Computed values

r²SCAN+D3(BJ) gives STaTe₃Zr (P3m1) (-3% (0001) biaxial strain) a (0001) out-of-plane strain of 2.068 %.
DFT-r2SCAN predicts that GeSi2 (P-3m1) (+1% biaxial strain in the (0001) plane) has a (0001) out-of-plane strain of -0.350 %.
DFT-r2SCAN predicts that AsCd₄P₂Rb (R3̄m) (+1% (0001) biaxial strain) has a (0001) out-of-plane strain of -0.728 %.
r²SCAN+rVV10 predicts that As₂Sn₂Te₅ (P3̄m1) (+1% (0001) biaxial strain) has a (0001) out-of-plane strain of -1.229 %.
DFT-r2SCAN predicts that MgCdO2 (R-3m) (+0.8% biaxial strain in the (0001) plane) has a (0001) out-of-plane strain of -0.537 %.
DFT-HSE06 predicts that Na₂SSe₃Ta₂ (P3m1) (-2% (0001) biaxial strain) has a (0001) out-of-plane strain of 1.150 %.
DFT-r2SCAN predicts that the titanium tantalum germanide TiTa₅Ge₃ (R3) (-0.8% (0001) biaxial strain) has a (0001) out-of-plane strain of 0.870 %.